crystal, space group, method, remark, result
Ni₃AlO₆, "R3, #146", r²SCAN, -, "unit-cell volume (hexagonal axes, Z = 3) 265.8 Å³"
Mg₄HfO₆, "C2, #5", r²SCAN, -, conventional cell volume 233.6 Å³; number of atoms in the cell 22
Co₂Pd₂Ni₃, "Cm, #8", MACE-MPA-0 (machine-learned potential), -, cell volume V (Z = 2) 173.3 Å³
YCrRh6, P4/mmm, DFT-LDA, -, unit-cell volume 112.4 Å³; number of atoms in the cell 8
Ni₂In, "Cmcm, #63", PET-OMat-S (machine-learned potential), -, unit cell volume 166.8 Å³; number of formula units Z 4
Rb₂LiInBi₂, "Ibam, #72", r2SCAN+rVV10, -, conventional cell volume (24 atoms) 851.5 Å³; volume per atom 35.48 Å³
BaAu4Se3, Cmcm, GGA-PBEsol, -, unit cell volume 737.4 Å³; number of formula units Z 4
FeBi₂SnO₆, "Cm, #8", GGA-PBE, not the ground state, volume of the conventional unit cell (Z = 2) 300.9 Å³
CoPd, "P6̄m2, #187", PBE+D2, -, unit cell volume 25.69 Å³; number of atoms in the cell 2
LaYMn2Rh2P4, C222, GGA-PBEsol, -, unit cell volume (20 atoms) 305.0 Å³
Tl3Pu2TiS6, C2/m, r²SCAN, -, conventional cell volume 610.1 Å³; number of atoms in the cell 24; volume per atom 25.42 Å³
Ruddlesden-Popper SrSm₂Al₂O₇, -, r2SCAN0, -, cell volume 270.0 Å³; number of atoms in the cell 24
Ba₃SnO₅, "Amm2, #38", r²SCAN, -, unit cell volume (Z = 2) 318.6 Å³; volume per atom 17.70 Å³
SnGe9, Imm2, GGA-PBE, -, unit cell volume 504.7 Å³; number of formula units Z 2
Ta₈Si₃C, "P422, #89", GGA-PBEsol, -, unit cell volume (Z = 1) 180.7 Å³; volume per atom 15.06 Å³
IrSn₂, "Fm3̄m, #225", optB86b-vdW, -, unit cell volume (Z = 4) 261.2 Å³